Simulation summary

Calculations on strontium ruthenium oxide (Sr<sub>6</sub>Ru<sub>3</sub>O<sub>14</sub>) in P3 with r2SCAN meta-GGA yield a formation energy relative to the convex hull of 99 meV atom⁻¹, a cohesive energy of the solid of 5.19 eV/atom and a ρ of 4.90 g/cm³.